| formula | symmetry | method | result |
|---|---|---|---|
| Cs2HgSn3Se8 | No. 19 | r2SCAN+D4 | unit cell volume (Z = 4) 1915 Å³ |
| Ga2Se3 | No. 109 | r2SCAN | unit cell volume (20 atoms) 563.2 Å³ |
| GeS | No. 216 | rev-vdW-DF2 | unit cell volume (8 atoms) 222.1 Å³ |
| GdFe6Ag2Sn4 | No. 191 | PBE+U | unit cell volume 222.9 Å³; number of formula units Z 1 |
| B2 PdCu | - | LDA | unit cell volume 25.28 Å³; number of formula units Z 1 |
| LaRuIrAsP | No. 21 | HISS | unit cell volume 365.7 Å³; number of formula units Z 4 |
| Rb2Na3TlO4 | No. 11 | r2SCAN | unit cell volume (Z = 2) 355.0 Å³ |
| LiAg3 | No. 194 | PBEsol | unit cell volume 127.9 Å³; number of formula units Z 2 |
| PdHf3O8 | No. 3 | PBEsol | unit cell volume (Z = 1) 140.6 Å³; volume per atom 11.72 Å³ |
| Cu2InGaSe4 | No. 5 | MACE-MPA-0 (machine-learned potential) | unit cell volume 384.7 Å³; number of formula units Z 2; volume per atom 24.05 Å³ |
| Tl2Fe2O7 | R-3m | r2SCAN+U | unit cell volume (hexagonal axes) 756.4 Å³; number of formula units Z 6; volume per atom 11.46 Å³ |
| RbLiPtF6 | No. 149 | AM05 | unit cell volume 152.9 Å³; number of formula units Z 1 |